Calculated properties

Au₄Sb [I4/m, tetragonal] by r2SCAN → Au 5d PDOS at EF (states/eV/Au atom) 0.079, Sb 5s PDOS at EF (states/eV/Sb atom) 0.039, Sb 5p PDOS at EF (states/eV/Sb atom) 0.41
Th2RuPt3Si4 [P-4m2] by r2SCAN → mean atoms-in-molecules (AIM) charge on Th 1.92 e, mean atoms-in-molecules (AIM) charge on Ru -0.80 e, mean atoms-in-molecules (AIM) charge on Pt -1.96 e, mean atoms-in-molecules (AIM) charge on Si 0.71 e